{"formula": "RuSi", "sg": "No. 71", "xc": "HISS", "cell volume [Å³]": 103.1, "number of formula units Z": 4}